Compound & Space group & Case & Functional & Remark & Result \\
\hline
tetragonal AgYTe$_{2}$ & P$\bar{4}$2$_{1}$m & Mg$_{\mathrm{Y}}$ center, in the growth that favours it most & r²SCAN+rVV10 with HSE06 band edges & - & formation energy E$_{f}$ of the defect with charge 0 for a Fermi level at the top of the valence band 0.69 eV; formation energy E$_{f}$ of the defect with charge -1 for a Fermi level at the top of the valence band 0.71 eV \\
Sc5Hf3N8 & R-3m & - & r2SCAN meta-GGA & - & highest phonon frequency ω$_{max}$ 618 cm⁻¹; mean vibrational frequency 366 cm⁻¹; θ$_{D}$ (from mean phonon frequency) 703 K; largest phonon band gap 67 cm⁻¹; E$_{ZPE}$ 68.1 meV/atom; constant-volume specific heat (Cv, 298 K) 0.348 kJ/(kg K) \\
tetragonal Al$_{2}$PtRu & P4/mmm & (100) face & r2SCAN meta-GGA & - & γ$_{surf}$ 2.2 J m⁻² \\
rhombohedral InZnPS & R3m & Sn$_{\mathrm{In}}$ center, in the growth that favours it most & r²SCAN with HSE06 band edges & further charges may be stable & formation energy E$_{f}$ of the defect with charge +1 for a Fermi level at the top of the valence band -0.87 eV; formation energy E$_{f}$ of the defect with charge -1 for a Fermi level at the top of the valence band 2.83 eV \\
CuAgCdSiSe2Te2 & P1 & - & HSE06 hybrid DFT & - & mean interatomic distance between silver and its 4 nearest neighbouring atoms 2.713 Å \\
BaAgScTe2Se & Cmcm & Se vacancy, in the growth that favours it most & r²SCAN+rVV10 with HSE06 band edges & further charges may be stable; By its imaginary polar vibration the perfect crystal would distort at 0 K, and these numbers are for the undistorted form & E$_{form}$ (E$_{F}$ at midgap) 1.14 eV \\
trigonal Zn$_{2}$SrTl$_{3}$F$_{9}$ & P$\bar{3}$m1 & - & r²SCAN shifted to the HSE06 gap & - & long-wavelength refractive index 1.75; high-frequency relative permittivity 3.07; 589 nm refractive index 1.78; double refraction at long wavelengths 0.001; birefringence at 589 nm 0.001; Abbe no. 35 \\
orthorhombic Pd$_{2}$B & Pnnm & -1.2% biaxial strain in the (100) plane & DFT (PBEsol) & without LO-TO splitting & highest Γ-point phonon frequency 602 cm⁻¹ \\
tetragonal Ga$_{3}$Au$_{4}$ScCa$_{2}$ & P$\bar{4}$m2 & - & r2SCAN meta-GGA & - & reflectivity at 450 nm 60 %; reflectivity at 550 nm 60 %; reflectivity at 633 nm 62 %; reflectivity at 650 nm 62 % \\
tetragonal NH$_{4}$I & P4/nmm & - & r²SCAN+rVV10 & - & average Bader charge of N -1.16 e; average Bader charge of H 0.47 e; average Bader charge of I -0.73 e \\
orthorhombic AuCsF$_{4}$ & Immm & - & PBE0 & - & magnetic moment 0.0 μB/atom \\
CaSc2TiO6 & R3 & holes & r²SCAN + spin-orbit coupling & - & absolute Seebeck coefficient S(T = 300 K) at doping level N = 1e+18 cm⁻³ 740 uV/K; absolute Seebeck coefficient S(T = 300 K) at doping level N = 1e+19 cm⁻³ 542 uV/K; absolute Seebeck coefficient S(T = 300 K) at doping level N = 1e+20 cm⁻³ 346 uV/K; absolute Seebeck coefficient S(T = 300 K) at doping level N = 1e+21 cm⁻³ 162 uV/K \\